According to r2SCAN, Ti₃C₂O (space group C2/m) has an electron phonon coupling lambda of 0.38, a three lowest branches share of lambda of 12 %, a superconducting temperature of 0.54 K, a superconducting temperature anisotropic of 0.71 K, a superconducting temperature by McMillan's formula of 0.63 K and a superconducting temperature by Allen and Dynes formula of 0.64 K.